First-principles data

Formula	Space group	System	Method	Surface ionization energy [eV]
gadolinium vanadate (GdVO4)	No. 141	(100) surface plane	r2SCAN	7.5
MgZnO2	P4/mmm	(110) surface	r2SCAN	4.6
hafnium oxide (HfO2)	No. 12	(010) surface plane, 11.8 Å film	TM	6.5
CdZnSe2	P3m1	(10-12) surface, ending in half a plane of Se over Zn, from the bulk band edges	r2SCAN+rVV10	6.4
AgSiTeO6(010) surface	No. 15	Si-terminated, with 2 O and 2 O beneath, from the bulk band edges	HSE06	7.2